Simulation summary

Formula  Space group  Case  Theory  Mean relative spectral width of the phonon modes at 300 K from Boltzmann transport theory at the r²SCAN level [%]  Fractional contribution of intermode tunnelling to κph at T = 300 K from the phonon Boltzmann equation in r2SCAN [%]
cubic SrSi2  P4_332  temperature: 300  Boltzmann equation in r2SCAN  1.53  4.57
Cr2UO6  P-31m  temperature: 300, grain: 20  Boltzmann equation in r2SCAN  0.70  0.97